Simulation summary

At the r2SCAN+U level, MnO2 [Pnnm] shows a density of 4.70 g/cm3 and an energy relative to competing phases of 22 meV/atom. When MnO2 (rutile, P42/mnm) is measured, the density is 5.026 g/cm³. At the r2SCAN+D4 level, monoclinic GaCl3 [C2/m] shows a density of 2.51 g/cm3. As measured, GaCl3 (phase not stated) has a density of 2.47 g/cm³ (solid). At the DFT (PBE) level, Rb2LiScF6 [Fm-3m] shows a mean atomic volume of 15.2 Å³/atom. At the DFT (PBEsol) level, monoclinic Cu3Sc2GaO6 [C2/m] (remark: doubtful) shows an average electron effective mass of 0.68 m0.